Simulation summary

Task: estimate the PET-OMAD-S (machine-learned potential) result for rhombohedral ordered Ga0.5Al0.5Sb (R3m, #160).
Answer: lowest optical phonon frequency at Γ (imaginary shown as negative) 46.29 cm^-1, mean linear expansion coefficient α at room temperature 6.134 ×10⁻⁶ K⁻¹, in-plane (⊥ c) coefficient of linear thermal expansion at room temperature 6.976 ×10⁻⁶ K⁻¹, linear thermal expansion coefficient parallel to the c axis at room temperature 4.451 ×10⁻⁶ K⁻¹, Grüneisen constant γ at room temperature 0.661 and Cp at room temperature 46.78 J/(mol K)

Task: estimate the r2SCAN result for trigonal GaInPAs (P3m1, #156).
Answer: lowest optical phonon frequency at Γ (imaginary shown as negative) 56.98 cm^-1, mean linear expansion coefficient α at room temperature 5.363 ×10⁻⁶ K⁻¹, in-plane (⊥ c) coefficient of linear thermal expansion at room temperature 5.490 ×10⁻⁶ K⁻¹, linear thermal expansion coefficient parallel to the c axis at room temperature 5.108 ×10⁻⁶ K⁻¹, Grüneisen constant γ at room temperature 0.712 and Cp at room temperature 91.72 J/(mol K)

Q: What does PBEsol give for monoclinic TiSiN2O (Cc, #9)?
A: The lowest optical phonon frequency at Γ (imaginary shown as negative) is 141.2 cm^-1, the average high-frequency dielectric constant is 4.826, the mean linear expansion coefficient α at room temperature is -2.067 ×10⁻⁶ K⁻¹, the Grüneisen constant γ at room temperature is -0.355, the Cp at room temperature is 79.60 J/(mol K) and the S_298.15 is 70.90 J/(mol K).

Q: What does PBEsol give for tetragonal ordered Mg0.25Hg0.75Te (I-42m, #121)?
A: The lowest optical phonon frequency at Γ (imaginary shown as negative) is 22.26 cm^-1, the mean linear expansion coefficient α at room temperature is 3.729 ×10⁻⁶ K⁻¹, the Grüneisen constant γ at room temperature is 0.382, the Cp at room temperature is 48.56 J/(mol K) and the S_298.15 is 99.80 J/(mol K).